With DFT-r2SCAN, we obtain for ScFeRh2Al2 in P4/mmm a conventional cell volume of 84.84 Å³ and a number of atoms in the cell of 6. With SevenNet-l3i5 (machine-learned potential), we obtain for rhombohedral lanthanum gallium oxide a conventional cell volume (hexagonal axes) of 364.9 Å³ and a number of atoms in the cell of 30. With DFT (LDA), we obtain for cubic strontium difluoride a conventional cell volume (12 atoms) of 182.3 Å³. With PET-OMAD-S (machine-learned potential), we obtain for RuIr<sub>2</sub> in P-3m1 a conventional cell volume of 41.44 Å³ and a number of atoms in the cell of 3. With PET-OMat-S (machine-learned potential), we obtain for CuCd2GaTe4 in I-42m a conventional cell volume (16 atoms) of 513.1 Å³. With PET-MAD-S 1.6+D3(BJ) (machine-learned potential), we obtain for Hf<sub>2</sub>ZrSe<sub>6</sub> in C2/m a conventional cell volume of 454.3 Å³ and a number of formula units Z of 2. With DFT-PBEsol, we obtain for TiO<sub>2</sub> (titanium(IV) oxide) in P3<sub>2</sub>21 a conventional cell volume of 176.6 Å³ and a number of atoms in the cell of 9. Calculations on ScZrPSe in R3m with SCAN+rVV10 yield a conventional cell volume (hexagonal axes) of 234.6 Å³ and a number of atoms in the cell of 12. With DFT-HSE06, we obtain for CsRb3Na2P2 in P3m1 a conventional cell volume (8 atoms) of 286.7 Å³. With DFT-r2SCAN, we obtain for Pd<sub>6</sub>Hg<sub>2</sub>Sb in Cmmm a conventional cell volume of 313.9 Å³, a number of atoms in the cell of 18 and a volume per atom of 17.44 Å³. With PET-OMAD-S (machine-learned potential), we obtain for GaAlPSb in P-4m2 a conventional cell volume (8 atoms) of 193.8 Å³. Calculations on rock-salt SrTe in Fm-3m with r2SCAN+rVV10 yield a conventional cell volume of 296.2 Å³ and a number of atoms in the cell of 8. With PET-OMAD-S (machine-learned potential), we obtain for ordered Si<sub>0.125</sub>Ge<sub>0.875</sub> in P-43m a conventional cell volume of 179.0 Å³ and a number of atoms in the cell of 8. With PET-OMat-S (machine-learned potential), we obtain for Sn3Ge2Pb7 in P3m1 a conventional cell volume (Z = 1) of 461.2 Å³. Calculations on LaB<sub>3</sub>O<sub>6</sub> (lanthanum metaborate) in R3 with DFT-r2SCAN yield a conventional cell volume (hexagonal axes) of 262.2 Å³ and a number of atoms in the cell of 30. Calculations on Y<sub>3</sub>PdAl<sub>5</sub> in P-62m with DFT-r2SCAN yield a conventional cell volume (9 atoms) of 185.5 Å³. With DFT-PBEsol, we obtain for Ta<sub>3</sub>CrW<sub>2</sub>C<sub>3</sub> in P3m1 a conventional cell volume of 112.5 Å³ and a number of formula units Z of 1. With DFT-PBE, we obtain for VIrSi in Pnma a conventional cell volume (12 atoms) of 166.8 Å³ and a volume per atom of 13.90 Å³. With DFT-r2SCAN, we obtain for IrB (iridium monoboride) in P-6m2 a conventional cell volume (2 atoms) of 21.51 Å³. With r2SCAN+rVV10, we obtain for Nb<sub>4</sub>Te<sub>5</sub>S<sub>3</sub> in Cm a conventional cell volume of 592.9 Å³ and a number of formula units Z of 2. Calculations on Tb<sub>2</sub>MgNi<sub>6</sub>Al<sub>7</sub>Si<sub>2</sub> in Cmmm with DFT-PBEsol yield a conventional cell volume (36 atoms) of 530.3 Å³ and a volume per atom of 14.73 Å³. Calculations on SrZnO<sub>2</sub> (strontium zincate) in R-3m with vdW-DF2 yield a conventional cell volume (hexagonal axes, Z = 3) of 172.2 Å³ and a volume per atom of 14.35 Å³. Calculations on TlSbO3 in P-31c with r2SCAN+rVV10 yield a conventional cell volume (Z = 4) of 344.6 Å³. Calculations on ScNbSi2 in Pmc21 with DFT-PBE yield a conventional cell volume of 131.3 Å³ and a number of atoms in the cell of 8.